Calculated properties

r²SCAN gives HfZrCoNi in Amm2 a DOS at the Fermi level (SOC included) of 0.70 per eV per atom and a cohesive energy with SOC of 5.57 eV atom⁻¹.